Computed values

TiHfN₂ (R-3m) | DFT (r2SCAN) | unit cell volume (hexagonal axes): 127.3 Å³ | number of atoms in the cell: 12 | volume per atom: 10.61 Å³
La₂Pt₂Ga (Cmmm) | DFT (r2SCAN) | unit cell volume: 241.7 Å³ | number of atoms in the cell: 10
Ga₄TeSe₂S (P3m1) | DFT (LDA) | volume of the unit cell (8 atoms): 194.7 Å³ | volume per atom: 24.34 Å³
GeSi₅C₆ (P3m1) | PET-OMat-S (machine-learned potential) | volume of the unit cell (Z = 1): 129.1 Å³
WAlO₄ (Immm) | DFT-PBEsol | unit cell volume: 489.4 Å³ | number of formula units Z: 8
RbTlBa₂Cl₆ (R3) | DFT (LDA) | volume of the conventional unit cell (hexagonal axes): 1034 Å³ | number of atoms in the cell: 30
TiMoC (I4₁md) | DFT-PBEsol | cell volume V (Z = 4): 151.4 Å³
HfWO₅ (Pm) | DFT (r2SCAN) | unit cell volume (14 atoms): 180.7 Å³ | volume per atom: 12.91 Å³
Cu₃VO₆ (P-1) | hybrid DFT (HSE06) | unit cell volume: 217.8 Å³ | number of formula units Z: 2 | volume per atom: 10.89 Å³
bcc molybdenum | DFT (r2SCAN) | volume of the conventional unit cell (2 atoms): 31.30 Å³
Bi₃Sb₅P₆Se₂ (Cm) | PET-OMat-S (machine-learned potential) | conventional cell volume: 838.0 Å³ | number of formula units Z: 2
TiVCo2Sb2 (P-4m2) | DFT (r2SCAN) | cell volume (6 atoms): 99.20 Å³ | volume per atom: 16.53 Å³
TaNb (Fd-3m) | HSE12s | unit cell volume: 288.8 Å³ | number of atoms in the cell: 16
InGaN₂ (P-4m2) | HSEsol | unit cell volume: 208.0 Å³ | number of formula units Z: 4 | volume per atom: 13.00 Å³
HfTeS4 (C2/m) | vdW-DF3-opt2 | unit cell volume (Z = 2): 279.9 Å³
BiPTa₂O₄Se₄ (Cm) | DFT-PBEsol | unit cell volume: 488.6 Å³ | number of atoms in the cell: 24 | volume per atom: 20.36 Å³
Ta₂VAlN₂ (P4/nmm) | hybrid DFT (HSE06) | volume of the unit cell: 140.8 Å³ | number of formula units Z: 2 | volume per atom: 11.73 Å³
Ti6CBi2 (I4/mmm) | MACE-MPA-0 (machine-learned potential) (remark: doubtful: it relaxed to a cell whose proportions differ from the given one's by over 8%) | cell volume (18 atoms): 303.8 Å³
palladium monotelluride (Cmcm) | DFT (r2SCAN) | cell volume V (Z = 4): 173.8 Å³ | volume per atom: 21.73 Å³
Ru₂Al₃ (I4/mmm) | DFT-PBEsol | volume of the unit cell: 134.6 Å³ | number of formula units Z: 2
V₁₂O₂₉ (C2/m) | DFT (r2SCAN) | cell volume: 995.5 Å³ | number of formula units Z: 2
TaSi₂C₃ (I-4m2) | PET-OMat-S (machine-learned potential) | unit-cell volume: 140.7 Å³ | number of formula units Z: 2
CsCuC₂ (P4₂/mmc) | hybrid DFT (HSE06) | volume of the unit cell: 230.1 Å³ | number of formula units Z: 2
AuHg₂BSe₂S₂ (Pmn2₁) | SevenNet-l3i5 (machine-learned potential) (remark: doubtful: it relaxed to a cell whose proportions differ from the given one's by over 8%) | cell volume V: 380.8 Å³ | number of atoms in the cell: 16